Crystal, Space group, Method, Result
Sc2ZnSi2, No. 127, MACE-MPA-0 (machine-learned potential), unit cell volume 173.2 Å³; number of atoms in the cell 10
ordered In0.8Al0.2P, No. 160, DFT (PBE), unit cell volume (hexagonal axes) 756.2 Å³; number of atoms in the cell 30
Ni6PdPt3, No. 11, r2SCAN meta-GGA, unit cell volume 254.0 Å³; number of formula units Z 2
ZnNi2O3(O2), Pmmn, r²SCAN+U+rVV10, unit cell volume 220.2 Å³; number of atoms in the cell 16